trigonal RbGaGeCl6 in P312, #149 by DFT (LDA) → cell volume V (Z = 1) 251.2 Å³
tetragonal EuPd2As2 in P4/mmm, #123 by DFT (PBE) → cell volume V (Z = 1) 99.50 Å³, volume per atom 19.90 Å³
rhombohedral TaW6Os2Ga in R3m, #160 by DFT (r2SCAN) → cell volume V (hexagonal axes) 931.2 Å³, number of formula units Z 6
orthorhombic La2PdZn in Amm2, #38 by DFT (LDA) → cell volume V (8 atoms) 195.6 Å³
tetragonal GeS2 in I-42d, #122 by DFT (r2SCAN) → cell volume V (Z = 4) 289.2 Å³
InGaAl2P3Sb in Cm by PET-OMat-S (machine-learned potential) → cell volume V 386.8 Å³, number of formula units Z 2, volume per atom 24.17 Å³
orthorhombic NaBaP3O9 in P2_12_12_1, #19 by vdW-DF-cx → cell volume V 787.4 Å³, number of atoms in the cell 56, volume per atom 14.06 Å³
cubic Cs2LiLuF6 in Fm-3m, #225 by PBE0 → cell volume V (40 atoms) 688.8 Å³, volume per atom 17.22 Å³
MoRh2Co in Amm2 by DFT (r2SCAN) → cell volume V 214.0 Å³, number of formula units Z 4
L12 PdCu3 by DFT (r2SCAN) → cell volume V (4 atoms) 49.56 Å³
HfSi2N3 in I4/mmm by MACE-MPA-0 (machine-learned potential) → cell volume V (12 atoms) 126.4 Å³
SnVGe2 in P-4m2 by PET-OMat-S (machine-learned potential) → cell volume V (Z = 1) 105.9 Å³